Simulation summary

compound  space group  functional  result
OsHf2Si2  C2/m, monoclinic  r²SCAN  cell volume V 331.0 Å³; number of atoms in the cell 20; volume per atom 16.55 Å³
IrZrGe  P-62m, hexagonal  r²SCAN  conventional cell volume (Z = 3) 155.2 Å³
AuLaSi  Pmmm, orthorhombic  r²SCAN  conventional cell volume (6 atoms) 139.9 Å³; volume per atom 23.32 Å³
Hg4SSe2Te  P-4m2, tetragonal  r²SCAN  unit cell volume (8 atoms) 241.3 Å³
L12 Cu3Au  -  r²SCAN  unit-cell volume 52.26 Å³; number of atoms in the cell 4
WDy2O6  C2/c, monoclinic  r²SCAN  unit cell volume 908.6 Å³; number of atoms in the cell 72; volume per atom 12.62 Å³
MoKRbCl4Br2  C2, monoclinic  PBEsol  cell volume V 502.5 Å³; number of formula units Z 2; volume per atom 27.91 Å³
HfZr4Se10  C2/m  r2SCAN+D3(BJ)  volume of the conventional unit cell 764.0 Å³; number of formula units Z 2
Sc9B4C3  R-3m, rhombohedral  r²SCAN  cell volume V (hexagonal axes, Z = 3) 731.5 Å³; volume per atom 15.24 Å³
HfAg3NaSe4  P-43m, cubic  MS1  cell volume 248.2 Å³; number of formula units Z 1; volume per atom 27.58 Å³
CrB2  P63/mmc, hexagonal  r²SCAN  volume of the unit cell (Z = 4) 93.00 Å³; volume per atom 7.750 Å³
WV3C4  Pm-3m, cubic  GFN1-xTB (tight binding)  cell volume 70.82 Å³; number of formula units Z 1
Pt7Si4  Imm2  PET-OMat-S (machine-learned potential)  unit cell volume (Z = 2) 330.5 Å³
Ni3PdPt2  P3m1, trigonal  SevenNet-l3i5 (machine-learned potential)  volume of the unit cell (6 atoms) 83.20 Å³; volume per atom 13.87 Å³
PuNiYO6  P-31c, trigonal  r2SCAN+U  unit cell volume (Z = 2) 234.2 Å³; volume per atom 13.01 Å³
TiCo2Ni  P4/mmm  r²SCAN  volume of the unit cell 46.24 Å³; number of formula units Z 1
NbScP  Pnma, orthorhombic  PBEsol  unit cell volume 199.3 Å³; number of formula units Z 4; volume per atom 16.61 Å³
C12H16F6N2O4V2  P-1, triclinic  r2SCAN+rVV10  unit cell volume (Z = 1) 384.7 Å³
HfZnAg2Te4  I-4, tetragonal  HSE06  cell volume 519.9 Å³; number of formula units Z 2; volume per atom 32.49 Å³
Pd3Co3Fe2  P4mm, tetragonal  PBEsol  cell volume 98.84 Å³; number of formula units Z 1
HfSnPtS6  P312  r2SCAN+rVV10+SOC  cell volume (Z = 1) 199.5 Å³
TiN  R3m, rhombohedral  r2SCAN+SOC  volume of the conventional unit cell (hexagonal axes, Z = 6) 115.1 Å³
Cd2AsI  P-6m2, hexagonal  LDA  unit cell volume 103.1 Å³; number of formula units Z 1; volume per atom 25.76 Å³
InGa2TiP4  P-42m  r²SCAN  unit cell volume 177.3 Å³; number of formula units Z 1
SnSi2O6  C222  LDA  unit cell volume (Z = 2) 287.1 Å³
Al4PdNiO8  F-43m, cubic  PET-OMat-S (machine-learned potential)  unit cell volume (Z = 4) 574.5 Å³
Sr2N2Cl  C2/c  r²SCAN  volume of the conventional unit cell 398.4 Å³; number of formula units Z 4; volume per atom 19.92 Å³
MnHfF6  R-3  PBEsol  unit-cell volume (hexagonal axes) 410.7 Å³; number of formula units Z 3
YbSe2  P4/nmm, tetragonal  r²SCAN  conventional cell volume (Z = 2) 136.4 Å³
CrVHf2Si2  P-4m2, tetragonal  r²SCAN  conventional cell volume 95.28 Å³; number of formula units Z 1; volume per atom 15.88 Å³
HfZr5Ga2O2  Amm2  SevenNet-l3i5 (machine-learned potential)  volume of the conventional unit cell 349.9 Å³; number of formula units Z 2
ScGdS3  Pnma, orthorhombic  r²SCAN  unit cell volume (Z = 4) 431.2 Å³; volume per atom 21.56 Å³